* WOF₄ (space group P1̄): SCAN volume of the conventional unit cell 344.9 Å³, number of atoms in the cell 24
* AuCdSn2 (space group P-3m1): PET-OMat-S (machine-learned potential) volume of the conventional unit cell 106.5 Å³, number of formula units Z 1
* CsNbF₆ (space group R3̄m): DFT-PBE unit cell volume (hexagonal axes) 498.0 Å³, number of formula units Z 3
* NaIrSi (space group P4/nmm): r2SCAN+rVV10 cell volume 112.4 Å³, number of atoms in the cell 6
* MoCo (space group P-6m2): DFT-PBEsol conventional cell volume (2 atoms) 25.56 Å³, volume per atom 12.78 Å³
* Ga₂InAs₃ (space group P3m1): GFN1-xTB (tight binding) unit cell volume 147.3 Å³, number of formula units Z 1
* hexagonal diamond Si (space group P6₃/mmc): HSE12 cell volume 79.77 Å³, number of atoms in the cell 4
* Ga3Al3PSb5 (space group P3m1): DFT (LDA) cell volume V 321.5 Å³, number of formula units Z 1
* Pb₂Mg₂SSe₃ (space group P3m1): DFT (r2SCAN) unit-cell volume 246.8 Å³, number of formula units Z 1, volume per atom 30.85 Å³
* BaSr7Cu4Co4O24 (space group Cm): r2SCAN+U unit cell volume 909.6 Å³, number of formula units Z 2
* TlCuHfS₃ (space group P2₁/m): DFT (r2SCAN) unit cell volume 268.9 Å³, number of formula units Z 2, volume per atom 22.41 Å³
* SiO2 (space group Ibam): DFT (r2SCAN) volume of the conventional unit cell 466.0 Å³, number of atoms in the cell 36
* CsGeSi₄B (space group Ama2): DFT (r2SCAN) conventional cell volume (28 atoms) 566.7 Å³, volume per atom 20.24 Å³
* SnGe (space group I2₁2₁2₁): hybrid DFT (HSE06) unit cell volume 459.6 Å³, number of formula units Z 8
* 1T-TiTe2 (space group P-3m1): r2SCAN+rVV10 cell volume (Z = 1) 81.93 Å³
* FeMn (space group Pmma): MEAM (force field) unit cell volume 48.19 Å³, number of atoms in the cell 4